Computed values

tetragonal Cu5La4BaO12 (P4/m) was studied in r2SCAN meta-GGA, where its magnetic moment equals 0.00 Bohr magnetons per atom.

Within r2SCAN meta-GGA, TbPdAl (Pnma) is found to have a Drude plasma energy ħΩ_p of 3.47 eV, a root-mean-square Fermi velocity of 4.55 ×10⁵ m/s, an electrical resistivity times electron MFP of 20.3 ×10⁻¹⁶ Ω m², a smallest intraband plasma frequency of 2.78 eV, a highest plasma frequency ωp in any direction of 3.97 eV and a ρλ along the most favorable axis of 16.8 ×10⁻¹⁶ Ω m².

monoclinic V4Mn3CaO12 (C2/m) was studied in r²SCAN+U, where its bulk modulus equals 211 GPa.

Within rigid-ion Morse (force field), monoclinic ZrAl2BaO6 (P21/c) (under biaxial strain of +1.2% in the (001) plane) is found to have an energy relative to the unstrained structure of 1.946 meV/atom and a mean in-plane normal stress in the tension-positive convention of 1.960 GPa.

orthorhombic NiBaO2 (Cmcm) (under biaxial strain of +2.4% in the (100) plane, other dimensions fixed) was studied in DFT (PBEsol) (remark: doubtful: two programs disagree under PBEsol), where its energy relative to the unstrained structure equals 10.38 meV/atom.

Within r2SCAN meta-GGA, tetragonal LaCa2SiN (P4/mmm) is found to have a CIELAB lightness L* of 66, a CIELAB a* of 0.00, a CIELAB yellow-blue coordinate b* of -3 and a CIELAB chroma C* of 3.

Within DFT (PBEsol), B(i)[0] in cubic Rh6Sc2B (Fm-3m) (36 atoms per supercell) is found to have a DOS within ~0.4 eV of EF of 0.655 states/eV per atom.

orthorhombic PdYAs (Pnma) was studied in r2SCAN meta-GGA, where its root-mean-square displacement of Y along one axis at 298 K equals 0.074 Å, its root-mean-square displacement of Pd along one axis at 298 K equals 0.103 Å and its root-mean-square displacement of As along one axis at 298 K equals 0.076 Å.

Within r2SCAN meta-GGA, cubic AuCa3Sr (Pm-3m) is found to have a total spin moment (SOC included) of 0.07 μB per formula unit.

monoclinic InAuPt4 (P21/m) was studied in r2SCAN meta-GGA, where its ε′(633 nm) equals -11 and its imaginary relative permittivity (2nk) at 633 nm equals 21.

Within HSE06 hybrid DFT, orthorhombic Al3PtRu2 (Cmmm) (under 4.5 GPa pressure) is found to have a softest optical mode frequency at q = 0 (negative if unstable) of 117.4 cm⁻¹.

cubic Al10Ta (Fd-3m) was studied in r2SCAN meta-GGA, where its number of 5d electrons per tantalum atom in filled states equals 4.7, its mean energy of the filled tantalum 5d states measured from the Fermi level equals -2.74 eV, its number of 3p electrons per aluminum atom in filled states equals 2.1 and its mean energy of the filled aluminum 3p states measured from the Fermi level equals -4.01 eV.

Within r²SCAN with HSE06 band edges, Ru(Ti) in rhombohedral PZT 50/50 (R3m) is found to have a donor level (+1/0) above Ev of 1.85 eV, a donor ionization energy (+1/0) of 2.03 eV, an acceptor ionization energy (0/-1) of 2.29 eV, an acceptor level (0/-1) below Ec of 1.60 eV, a double acceptor level (-1/-2) above Ev of 2.77 eV and a double acceptor level (-1/-2) below Ec of 1.12 eV.

Va(Cd) migration in rhombohedral InCdPSe (R3m) (ion charge: 2, path: the easiest) was studied in r²SCAN+rVV10 on a learned potential's paths, where its migration energy barrier equals 0.99 eV.

Within r2SCAN meta-GGA, orthorhombic NiScC2 (Amm2) (remark: metallic, and in good metals electrons carry most of the heat) is found to have a Pugh ratio (K/G) of 1.75, a longitudinal wave velocity of 8.01 km s⁻¹, a transverse elastic wave velocity vt of 4.56 km s⁻¹, an average acoustic velocity of 5.07 km s⁻¹, a ΘD of 688 K and a minimum lattice thermal conductivity of 2.0 W/(m·K).

Within r2SCAN meta-GGA, a hexagonal Be2Co3Lu(11-20) slab (P6/mmm) is found to have a surface formation energy of 2.36 J/m^2.

3R-ZrCl2 (R3m) was studied in r²SCAN and r²SCAN+rVV10 (remark: signs depend on the cell's orientation), where its electro-optical coefficient r22 equals 5.33 pm/V, its electro-optical coefficient r33 equals 0.93 pm/V, its electro-optical coefficient r51 equals 0.26 pm/V and its electro-optical coefficient r13 equals 0.09 pm/V.

Within r2SCAN meta-GGA, orthorhombic Re3Ge7 (Cmcm) is found to have a width of the hyperbolic region of 0.03 eV and an average interband ε₂ between 800 and 2500 nm of 6.4.

Within DFT (PBEsol), cubic VRbCl6 (F-43m) is found to have a softest optical mode frequency at q = 0 (negative if unstable) of 30.97 cm⁻¹ and an optical anisotropy Δn (ne − no) of 0.000.

Bi(TeO3)I (P21/c) was studied in HSE06 hybrid DFT, where its magnetic moment equals 0.00 Bohr magnetons per atom.

Within r2SCAN meta-GGA, orthorhombic Pb3Li14K2O14 (Immm) is found to have a specific heat at constant volume at 298 K of 0.611 kJ/(kg K).

triclinic C11H8Cl4N3ORe (P-1) was studied in r²SCAN+rVV10, where its Vzz(Re) equals -17.6 ×10²¹ V/m², its electric field gradient asymmetry η at the rhenium nucleus equals 0.57, its Re quadrupolar coupling magnitude equals 825 MHz, its highest NQR transition frequency for Re equals 234 MHz, its Vzz(O) equals -7.49 ×10²¹ V/m² and its electric field gradient asymmetry η at the oxygen nucleus equals 0.19.

Within r2SCAN meta-GGA, monoclinic PdCuKF6 (P2) is found to have an average volume per atom of 16.1 Å^3/atom.

tetragonal ZnPt12Rh3 (P4/mmm) was studied in r2SCAN meta-GGA, where its Drude plasma energy ħΩ_p equals 5.16 eV, its root-mean-square Fermi velocity equals 3.52 ×10⁵ m/s, its electrical resistivity times electron MFP equals 7.69 ×10⁻¹⁶ Ω m², its smallest intraband plasma frequency equals 3.82 eV, its highest plasma frequency ωp in any direction equals 5.71 eV and its ρλ along the most favorable axis equals 6.38 ×10⁻¹⁶ Ω m².